Simulation summary

Calculations on VScO4 [Cmcm] with GAM yield a conventional cell volume (Z = 4) of 325.2 Å³ and a volume per atom of 13.55 Å³.
Calculations on ZrTi2InC [P4/mmm] with DFT (r2SCAN) yield a cell volume V of 82.85 Å³ and a number of formula units Z of 1.
Calculations on PtIn3 [Cmcm] with DFT (r2SCAN) yield a unit cell volume (16 atoms) of 345.0 Å³.
With PET-MAD-S 1.6 (machine-learned potential), we obtain for AuNaRb2H6 [I4/mmm] a unit cell volume (Z = 2) of 345.3 Å³.
With DFT (r2SCAN), we obtain for zincblende SiGe [F-43m] a cell volume of 170.4 Å³ and a number of formula units Z of 4.
With DFT-PBEsol, we obtain for BiPb2SbSe5 [Cm] a unit cell volume (Z = 2) of 525.7 Å³.
With DFT-PBE, we obtain for NaH6SeO6F [R3] a unit cell volume (hexagonal axes, 45 atoms) of 412.6 Å³ and a volume per atom of 9.169 Å³.
With DFT (r2SCAN), we obtain for GaIn3S4 [I-42m] a volume of the unit cell of 392.8 Å³, a number of formula units Z of 2 and a volume per atom of 24.55 Å³.
Calculations on Ru5MnTi6 [Immm] with DFT (r2SCAN) yield a unit cell volume (Z = 2) of 340.6 Å³.
Calculations on Co2Y2LaB2O3 [I4/mmm] with DFT-PBEsol yield a cell volume V of 245.2 Å³ and a number of atoms in the cell of 20.
Calculations on Al2SrAs2 [P63/mmc] with r2SCAN+rVV10 yield a volume of the unit cell (10 atoms) of 245.4 Å³.
With AM05, we obtain for TaMo3C4 [Pm-3m] a volume of the unit cell of 82.36 Å³ and a number of atoms in the cell of 8.
With DFT (r2SCAN), we obtain for K3SmGa3B12S12I [P6322] a unit cell volume (Z = 2) of 1351 Å³.
Calculations on Al4Te3S [Cm] with r2SCAN+D3(BJ) yield a volume of the conventional unit cell of 466.6 Å³, a number of atoms in the cell of 16 and a volume per atom of 29.16 Å³.
With DFT (LDA), we obtain for NiYGe2 [R-3m] a cell volume (hexagonal axes) of 201.6 Å³ and a number of atoms in the cell of 12.
With optB86b-vdW, we obtain for SnCuF8 [C2/m] a volume of the conventional unit cell of 256.0 Å³ and a number of formula units Z of 2.
With DFT-PBE, we obtain for gamma-Si3N4 [Fd-3m] a unit cell volume (56 atoms) of 472.4 Å³ and a volume per atom of 8.437 Å³.
Calculations on Al2MgGeO6 [R3] with DFT (r2SCAN) yield a unit cell volume (hexagonal axes, 30 atoms) of 270.9 Å³.
With r2SCAN+rVV10, we obtain for Zn2TlSbTe4 [P-3m1] a cell volume V of 250.8 Å³ and a number of atoms in the cell of 8.
Calculations on Al6Co2Pt [P4/mmm] with DFT-PBE yield a unit cell volume (9 atoms) of 143.2 Å³.
With DFT-PBEsol, we obtain for Zr2CoNiPd2Ge3 [Amm2] a volume of the unit cell of 273.8 Å³ and a number of formula units Z of 2.
With DFT (r2SCAN), we obtain for SnLu3Se2 [Immm] a cell volume V (12 atoms) of 294.7 Å³ and a volume per atom of 24.56 Å³.
With DFT-PBE, we obtain for SnTiCu [P63mc] a volume of the unit cell (6 atoms) of 102.7 Å³.
Calculations on AgSiSb [R3m] with DFT (r2SCAN) yield a cell volume V (hexagonal axes) of 256.3 Å³, a number of atoms in the cell of 9 and a volume per atom of 28.48 Å³.
With DFT-PBE, we obtain for CsCl-type AlPt a unit cell volume (Z = 1) of 29.44 Å³ and a volume per atom of 14.72 Å³.
Calculations on Pb3B3O10N [Pnma] with hybrid DFT (HSE06) yield a unit cell volume (Z = 4) of 951.3 Å³.
With DFT (r2SCAN), we obtain for YLaSbO2 [I4mm] a unit-cell volume (Z = 2) of 212.9 Å³ and a volume per atom of 21.29 Å³.
Calculations on Pb11SnAu2Ni6 [Pm] with DFT-PBEsol yield a cell volume V (20 atoms) of 437.0 Å³.
Calculations on BaPd2Ga [Pmmn] with DFT (r2SCAN) yield a conventional cell volume (Z = 2) of 189.2 Å³.
Calculations on zinc-blende ZrC [F-43m] with MS2 yield a conventional cell volume (Z = 4) of 130.7 Å³.
With DFT-PBE, we obtain for AuAg [Imma] a cell volume of 285.3 Å³ and a number of atoms in the cell of 16.
Calculations on PtPd2Y [P42/mmc] with DFT (r2SCAN) yield a volume of the conventional unit cell of 137.5 Å³ and a number of atoms in the cell of 8.